Computed values

Calculations on chalcopyrite MgSnP2 with an optimally tuned hybrid (PBE-based, with a spin-orbit correction) yield a calculated Eg,dir − Eg,fund (OT hybrid functional) of 0.00 eV.

Calculations on Zn2GeS4 [I-4, No. 82] with an optimally tuned hybrid (PBE-based, with a spin-orbit correction) yield a calculated Eg,dir − Eg,fund (OT hybrid functional) of 0.00 eV.

With an optimally tuned hybrid (PBE-based, with a spin-orbit correction), we obtain for zinc metagermanate ilmenite a calculated Eg,dir − Eg,fund (OT hybrid functional) of 0.19 eV.